Calculated properties

In the lab, SmMn2O5 (Pbam) shows a density of 6.25 g/cm³ (X-ray). Calculations on mullite-type SmMn₂O₅ with r2SCAN+U (remark: 4f levels left out) yield a ΔE_hull of 0.0 meV/atom, a density of 6.22 g/cm^3 and a net magnetic moment excluding 4f moments of 0.00 μB per formula unit.